Crystal & Symmetry & Method & Result \\
\hline
NbCo3Al2 & P4/mmm & r2SCAN meta-GGA & cell volume V 72.77 Å³; number of atoms in the cell 6 \\
Si13As9 & P2/m & r2SCAN meta-GGA & conventional cell volume (Z = 2) 1120 Å³ \\